{"compound": "YAlO₃(001) (Pnma) deposited on RuO₂(100) (P4₂/mnm)", "method": "r²SCAN+rVV10", "remark": "an idealized interface; this method failed its lab check", "inverse interface capacitance 1/C_i (ions frozen) [m²/F]": 1.1, "EOT adder in the frozen-ion approximation [angstrom]": 0.4}
{"compound": "Bi3InTe6", "space_group": "R3m", "method": "HSE06", "theoretical VBM–CBM gap [eV]": 0.49}
{"compound": "Ba2GeTe2F2", "space_group": "P-4m2", "method": "r²SCAN+rVV10", "hole effective mass in the ab plane [m_0]": 0.54, "m_h* (∥ c) [m_0]": 6.2}
{"compound": "CuBa₂TeO₆", "space_group": "C2/m", "method": "r2SCAN", "theoretical minimum direct energy gap [eV]": 1.15, "theoretical band-gap energy (incl. SOC) [eV]": 1.07}
{"compound": "VCsCl₃", "space_group": "P6₃/mmc", "system": "at 300 K", "method": "r²SCAN+U+rVV10", "median velocity of phonons carrying heat along the best-conducting direction [km s⁻¹]": 2.0, "median lifetime of phonons carrying heat along the best-conducting direction [ps]": 2.2}
{"compound": "GaNiPtHf", "space_group": "P-6m2", "method": "r²SCAN+SOC", "density of electronic states g(E) within roughly 0.2 eV on either side of the Fermi level [states/eV per atom]": 0.449}
{"compound": "Pd₂CeP₂", "space_group": "I4/mmm", "method": "r2SCAN", "volume-specific absorption cross-section σ_abs/V of a small sphere in H₂O (400–700 nm) [μm²/μm³]": 17, "volume-specific absorption cross-section σ_abs/V of a small sphere in H₂O (700–1350 nm) [μm²/μm³]": 6.0}
{"compound": "WBe8Si7As12P4", "space_group": "P1", "method": "r2SCAN", "remark": "the magnetic order is undecided", "net magnetization [μB per atom]": 0.06}